Simulation summary

1. ZrAuIn [F-43m, No. 216], point defect H_{i}: DD-RSH-CAM (remark: further charges may be stable) E(+1/-1) - E_VBM 0.44 eV, E_CBM - E(+1/-1) 0.05 eV
2. OsRh2Ir3 [Cmmm, No. 65]: DFT (r2SCAN) theoretical band-gap energy 0.00 eV
3. Na2Li2SeS [P4mm, No. 99]: DFT (r2SCAN) electric field gradient Vzz at S -0.035 ×10²¹ V/m², asymmetry parameter of the electric field gradient at S 0.00, abs(CQ) for S 0.059 MHz, highest ν_NQR(S) 0.030 MHz
4. Ba2Sb2As [Immm, No. 71]: r2SCAN+rVV10 (remark: metallic, and in good metals electrons carry most of the heat) ratio of bulk to shear moduli (K/G) 1.91, vl 3.49 km s⁻¹, transverse wave speed cT 1.94 km s⁻¹, average elastic wave velocity vm 2.16 km s⁻¹, Debye temperature θD 199 K, minimum lattice thermal conductivity 0.39 W m⁻¹ K⁻¹
5. CsEuMgSe3 [Cmcm, No. 63]: r2SCAN+rVV10 shortest Mg–Se bond length 2.55 Å, shortest Eu–Se bond length 2.94 Å, shortest Cs–Se bond length 3.62 Å
6. SrCaAuBi [F-43m]: r2SCAN+rVV10 energy separation between the two highest valence bands 1.14 eV
7. ZrTiBi [I4/mmm, No. 139]: DFT (r2SCAN) electric field gradient Vzz at Zr -7.02 ×10²¹ V/m², asymmetry parameter of the electric field gradient at Zr 0.18, abs(CQ) for Zr 29.9 MHz, highest ν_NQR(Zr) 8.91 MHz, electric field gradient Vzz at Ti -3.73 ×10²¹ V/m², asymmetry parameter of the electric field gradient at Ti 0.13
8. LaSnF7 [P21/c, No. 14], conduction-band electrons: r2SCAN with spin–orbit coupling maximum power factor per unit relaxation time (PF/τ) at 300 K 3.7 ×10¹⁰ W/(m K² s), maximum power factor per unit relaxation time (PF/τ) at 600 K 8.1 ×10¹⁰ W/(m K² s), maximum power factor per unit relaxation time (PF/τ) at 900 K 9.8 ×10¹⁰ W/(m K² s)
9. Ca(SCN)2 [C2/c], interstitial H: r2SCAN with HSE06 band edges acceptor ionization energy (0/-1) 2.45 eV, E_CBM - E(0/-1) 2.15 eV
10. alpha-quartz SiO2 [P3221, No. 154], Al_{Si}–K_{i}: hybrid DFT (HSE06) (remark: the host may rearrange around Al_Si–K_i(-2); some electrons of Al_Si–K_i(-2) may be the host's own) total magnetisation (charge state -2) 0 μ_B
11. Nb12RuIn3 [Pmmm]: DFT (r2SCAN) reflectance (λ = 450 nm) 59 %, reflectance (λ = 550 nm) 62 %, reflectance (λ = 633 nm) 65 %, reflectance (λ = 650 nm) 65 %
12. Ba3Sr3Ag2Zn [Amm2, No. 38]: DFT (r2SCAN) logarithmic volume derivative of the magnetic moment 1.16, bulk modulus B 15.8 GPa
13. Ca2(O2)F2 [P21/m, No. 11]: hybrid DFT (HSE06) theoretical band-gap energy 5.11 eV
14. LaCmAu2 [P21/m]: DFT (r2SCAN) E_form -0.84 eV per atom
15. Zr2PtNi3In2 [P-4m2]: DFT (PBEsol) (remark: without LO-TO splitting) highest-frequency Γ mode without LO–TO splitting 206 cm⁻¹
16. Pb2Cd2SSe3 [R3m, No. 160]: TASK theoretical direct band gap 1.774 eV